First-principles data

## Na2TiGeO5 [P4/nmm], element: Na, temperature: 600, vacancies: 2
PET-MAD corrected by r2SCAN, by classical dynamics results
remark: an upper limit
log₁₀ D_tr of Na (or upper bound) at 600 K for a vacancy fraction of 2% on its sublattice (classical MD, DFT-corrected potential): -7.35 cm²/s
log σ_ion (or upper bound) for Na at T = 600 K and 2% Na-site vacancy concentration: -2.63 log₁₀ of S/cm